First-principles data

r2SCAN with HSE06 band edges gives interstitial Mg in ZrO2 [Pca21] (in the growth that favours it most) (remark: further charges may be stable) a formation energy with Fermi level at valence band top (charge +2) of -4.84 eV and a formation energy with Fermi level at valence band top (charge +1) of -0.28 eV.
DFT (PBEsol) predicts that CoNiGeSi [Pmc21] has a lowest optical phonon at the zone centre (negative if imaginary) of 128.8 cm⁻¹.
r2SCAN meta-GGA gives Hf3ZrO8 [P1] (remark: without LO-TO splitting) a top optical phonon of 765 cm⁻¹.
r2SCAN meta-GGA gives orthorhombic Mn₂PdPt₃ [Pmc2₁] an energy of formation of -0.56 eV per atom.